First-principles data

At the r2SCAN level, LaMgPt2 (space group R-3m) shows an imaginary dielectric function ε_2 (interband only) at 3 eV of 14 and an imaginary dielectric function ε_2 (interband only) at 5 eV of 6.1.
At the PBEsol with spin–orbit coupling level, ThRh2 (space group P63/mmc) shows a λ of 0.23, a proportion of the total e-ph coupling strength λ carried by the three lowest-lying branches of 34 %, a superconducting transition temperature of 0.00 K, an anisotropic T_c of 0.00 K, an electronic specific heat coefficient γ including electron-phonon enhancement of 2.2 mJ/(K² mol of formula units) and a N(E_F) for both spins of 0.26 per eV per atom.
At the r2SCAN level, KRb3N4F2 (space group Cm) shows a ΔE_f of -1.23 eV per atom.
According to r2SCAN, Ga2YSb (space group P4/mmm) has an unscreened Drude plasma energy of 5.62 eV, a minimum unscreened ħω_p over polarizations of 5.49 eV, a lowest-energy plasmon of 14.40 eV, a plasmonic FOM (−Re ε/Im ε) at 633 nm of 0.52, a solar absorptance α_s (opaque) of 27 % and a visible light transmittance of a 10 nm film of 15 %.
At the r2SCAN+rVV10 shifted to the HSE06 gap level, MnAu2(CN)8·8H2O (space group P-1) shows an E_onset (direct absorption, α = 1/μm) of 3.64 eV, a computed excess of the optical onset over the energy gap of 0.07 eV, an E_onset (direct absorption, α = 10/μm) of 3.95 eV, an α at 589 nm (direct transitions only) of 0.00 per μm and a limiting efficiency of a 0.5-micrometre-thick solar cell based on the direct absorption spectrum of 0.7 %.
According to HSE06, LiCeTeSe (space group R3m) has a computed VBM–CBM gap of 2.13 eV.
At the r2SCAN level, CrTiAs (space group P-62m) shows a ρλ along the worst axis of 38.0 ×10⁻¹⁶ Ω m² and a degree of spin polarization of the current of -6 %.
According to MS-B86bl, Hf4SSe5Te2 (space group Pm) (remark: doubtful: it includes the strain energy of another functional's geometry) has a ΔE_f of -1.05 eV per atom.